{"formula": "zincblende germanium carbide", "sg": "F4̄3m", "xc": "LAK", "cell volume [Å³]": 97.81, "number of formula units Z": 4, "volume per atom [Å³]": 12.23}
{"formula": "Cu₂HgIn₂Se₅", "sg": "Cm", "xc": "LDA", "cell volume [Å³]": 489.7, "number of atoms in the cell": 20}